crystal & case & theory & remark & ZPL (e⁻ capture at q = 0) [eV] & structural relaxation energy after a defect of charge 0 captures an electron [eV] & avg. phonon energy (e⁻ capture at q = 0) [meV] & lower bound on the electron–phonon coupling strength (Huang–Rhys S) for electron capture at defect charge 0 & classical ΔE$_{b}$ for nonradiative electron capture at charge 0 [eV] & photoluminescence peak energy for radiative recombination of a conduction-band electron with the defect in charge state 0 [eV] \\
\hline
ringwoodite (Mg$_{2}$SiO$_{4}$) & Al replacing Si (Al$_\text{Si}$) & r²SCAN with HSE06 band edges & further charges may be stable & 4.98 & 1.37 & 69 & 20.0 & 2.36 & 3.61 \\